DFT results

When sulfur (space group Fddd, orthorhombic) is calculated with r2SCAN+rVV10, the cell volume is 1041 Å³, the number of atoms in the cell is 32 and the volume per atom is 32.52 Å³. When KNa3H4 (space group R-3m) is calculated with r2SCAN+rVV10, the cell volume (hexagonal axes, 24 atoms) is 372.7 Å³. When Ag₂Si (silver silicide) (space group R3̄m, rhombohedral) is calculated with DFT-PBEsol, the cell volume (hexagonal axes) is 301.7 Å³ and the number of formula units Z is 6. When LiInC12 (space group P6/mmm) is calculated with DFT-r2SCAN (remark: doubtful: it relaxed to a cell whose proportions differ from the given one's by over 8%), the cell volume is 163.5 Å³, the number of formula units Z is 1 and the volume per atom is 11.68 Å³. When O6 Si2 Ti1 (space group C2, monoclinic) is calculated with rigid-ion Morse (force field), the cell volume (Z = 2) is 258.5 Å³. When zinc tin arsenide (space group Amm2, orthorhombic) is calculated with DFT-PBEsol, the cell volume is 803.5 Å³ and the number of atoms in the cell is 32. We ran DFT-r2SCAN on Cs2Ba4Sc22Ge6N17 (space group I4/mmm) and found that its cell volume (102 atoms) is 1812 Å³. When CsTi3Bi5 (space group P6/mmm) is calculated with SCAN, the cell volume (Z = 1) is 278.6 Å³. We ran DFT-r2SCAN on SrSc₂NbO₆ (strontium scandium niobium oxide) (space group R32, rhombohedral) and found that its cell volume (hexagonal axes) is 382.5 Å³ and its number of formula units Z is 3. When In4 N3 P1 (space group Cm, monoclinic) is calculated with MACE-MPA-0 (machine-learned potential), the cell volume (16 atoms) is 291.9 Å³. When CaAuGe (space group Pnma) is calculated with DFT-r2SCAN, the cell volume is 252.2 Å³ and the number of formula units Z is 4. When BaMnO2 (space group P3121) is calculated with r2SCAN+U, the cell volume is 210.1 Å³ and the number of atoms in the cell is 12.